SrPbB₂O₆ [R-3, rhombohedral] by r²SCAN → magnetization M 0.0 Bohr magnetons per atom
Sn₃Ge₂Si₇ [Cm, monoclinic] by PET-OMat-S (machine-learned potential) → incompressibility 63 GPa
Mg2Rh4GaGe [P4/mmm] by r²SCAN → elastic constant C11 306 GPa, elastic constant C12 114 GPa, elastic constant C13 119 GPa, elastic constant C33 299 GPa, elastic constant C44 94.6 GPa, elastic constant C66 90.6 GPa
PaTh₃C₄ [C2/m, monoclinic] by PBEsol → density ρ 11.33 g/cm^3, E_hull (compound itself excluded from the hull) 18 meV/atom, electronic density of states at the Fermi level N(E_F) 0.61 per eV per atom
Zr5Sn3 [P63/mcm] by r²SCAN → root mean square atomic displacement (Zr, ∥ c, 298 K) 0.077 Å, square root of the mean-square displacement (MSD) of Zr along an axis normal to c at 298 K 0.074 Å, root mean square atomic displacement (Sn, ∥ c, 298 K) 0.079 Å, square root of the mean-square displacement (MSD) of Sn along an axis normal to c at 298 K 0.069 Å
AlZn₂Pt₄La [R-3m, rhombohedral] by r²SCAN → imaginary part of the interband dielectric function at 0.5 eV 76, imaginary part of the interband dielectric function at 0.75 eV 55, imaginary part of the interband dielectric function at 1 eV 34, imaginary part of the interband dielectric function at 1.25 eV 30, imaginary part of the interband dielectric function at 1.5 eV 30, imaginary part of the interband dielectric function at 2 eV 18
Ba₂SbBr [P4/mmm, tetragonal], lattice fixed to that of Sr₂SbBr by SOGGA → density of electronic states g(E) within roughly 0.2 eV on either side of the Fermi level 0.160 states/eV per atom, ⟨v_F⟩ 4.066 10⁵ m/s
amorphous Hf41Zr39Al20 oxide by r2SCAN+rVV10 (remark: a learned potential made the glass) → phonon heat capacity C_v(100 K) in the harmonic approximation 0.141 J g⁻¹ K⁻¹, phonon heat capacity C_v(150 K) in the harmonic approximation 0.221 J g⁻¹ K⁻¹, phonon heat capacity C_v(200 K) in the harmonic approximation 0.285 J g⁻¹ K⁻¹, phonon heat capacity C_v(250 K) in the harmonic approximation 0.334 J g⁻¹ K⁻¹, phonon heat capacity C_v(300 K) in the harmonic approximation 0.370 J g⁻¹ K⁻¹, phonon heat capacity C_v(400 K) in the harmonic approximation 0.417 J g⁻¹ K⁻¹
Zr3O [R32] by r²SCAN → Zr-4d N(E_F) per eV per Zr atom 0.44, O-2p N(E_F) per eV per O atom 0.020
CrScCu₂O₄ [P-3m1, trigonal] by r2SCAN+U → principal EFG component V_zz at the Cu site -8.32 ×10²¹ V/m², asymmetry parameter of the electric field gradient at Cu 0.00, magnitude of the Cu quadrupole coupling constant 44.3 MHz, max. NQR freq. (Cu) 22.1 MHz, principal EFG component V_zz at the Sc site 2.48 ×10²¹ V/m², asymmetry parameter of the electric field gradient at Sc 0.00
Sr5Si3 [I4/mcm], holes by r2SCAN+SOC (remark: The undoped crystal's own electrons and holes change the coefficient by 10 μV/K or more up to 10²¹ per cm³ at 300 K, up to 10²¹ at 600 K and up to 10²¹ at 900 K, and the second set's often at heavier doping and lower temperature too. Those values hang on the overlap, and on giving electrons and holes the same relaxation time. r2SCAN can close a real gap. HSE06 gives these bands no gap) → Seebeck coefficient S at T = 900 K and doping concentration 1e+18 cm⁻³ 0 μV K⁻¹, Seebeck coefficient S at T = 900 K and doping concentration 1e+19 cm⁻³ 0 μV K⁻¹, Seebeck coefficient S at T = 900 K and doping concentration 1e+20 cm⁻³ 1 μV K⁻¹, Seebeck coefficient S at T = 900 K and doping concentration 1e+21 cm⁻³ 9 μV K⁻¹
MnSrRbBr₅ [C2/c, monoclinic] by r2SCAN+U+rVV10 → electron effective mass for density of states calculations 0.24 m₀, N_c at room temperature 2.9e+18 per cm³, E(next same-spin CB) − E(lowest CB) 1.23 eV, spin splitting between the conduction band edges 0.33 eV, hole effective mass 2.7 m₀, valence-band density-of-states effective mass 1.6 m₀
Al₄NiCo₂ [P4/mmm, tetragonal] by r²SCAN (remark: not an altermagnet) → spin polarisation of the current along its most favourable direction 0.00 %, maximum altermagnetic spin splitting 0.00 eV, mean altermagnetic spin-splitting energy ⟨ΔE⟩ 0.000 eV
BiRhHf [F-43m, cubic] by HSE06+SOC → thermoelectric power of the undoped crystal at 600 K -119 μV K⁻¹, thermoelectric power of the undoped crystal at 900 K -51 μV K⁻¹
shandite Sn₂Rh₃S₂ by r²SCAN → electron occupation of the 3p subshell per sulfur atom 4.4, centroid of the occupied S 3p PDOS (E_F = 0) -4.80 eV
CuBaTeF [P4/nmm, tetragonal], p-type transport by r2SCAN+SOC (remark: The undoped crystal's own electrons and holes change the coefficient by 10 μV/K or more up to 10¹⁸ per cm³ at 900 K, and the second set's often at heavier doping and lower temperature too. Those values hang on the gap, and on giving electrons and holes the same relaxation time. r2SCAN usually makes a gap too narrow. HSE06 gives these bands a gap of 1.72 eV) → maximum S²σ/τ at 600 K for abs(S) ≥ 100 μV/K 12 ×10¹⁰ W/(m K² s)
chalcopyrite-ordered GaInAs₂, Ni_Ga by r2SCAN+rVV10 with HSE06 band edges → ZPL position for electron capture by a center of charge 0 0.43 eV, lattice relaxation energy for electron capture by the 0 charge state 0.16 eV, average vibrational quantum for electron capture by a centre of charge 0 19 meV, Huang–Rhys factor (lower bound) for electron capture in the 0 charge state 8.4, classical barrier for electron capture by multiphonon emission at a center of charge 0 0.12 eV, PL peak position for radiative electron capture by the 0 charge state 0.28 eV
GaIn₇P₈ [F-43m, cubic], Sn_In, at (0, 0, 0), Wyckoff 4a by DD-RSH-CAM → charge-state transition level (+/0) referenced to the VBM 1.46 eV, charge-state transition level (+/0) under the CBM 0.00 eV
Ru₂Pu₂CP₂ [C2/m, monoclinic] by r²SCAN → principal EFG component V_zz at the P site 3.18 ×10²¹ V/m², asymmetry parameter of the electric field gradient at P 0.37
SnZn₂SiP₄ [I-4, tetragonal], V_Sn by r2SCAN with HSE06 band edges (remark: further charges may be stable) → charge-state transition level (2+/+) referenced to the VBM 0.50 eV, charge-state transition level (2+/+) under the CBM 1.45 eV, charge-state transition level (+/0) referenced to the VBM 0.85 eV, charge-state transition level (+/0) under the CBM 1.09 eV, charge-state transition level (0/3-) referenced to the VBM 1.58 eV, charge-state transition level (0/3-) under the CBM 0.37 eV
V₄O₇F₅ [P1, triclinic] by r2SCAN+U → m_e* 11.00 m₀
Cs₂Ge₂S₅ [C2/c, monoclinic] by r2SCAN+rVV10 (remark: without LO-TO splitting) → ω_max(Γ) 472 cm^-1
VW2B6 [R-3m] by r2SCAN+rVV10, with independent particles → k_film(248 nm) 1.92, film n at 248 nm 2.67
ZnMg₃Ba₂ [R-3m, rhombohedral] by r²SCAN → ρλ product along the least favorable axis 18.2 ×10⁻¹⁶ Ω m², current spin polarisation P 7 %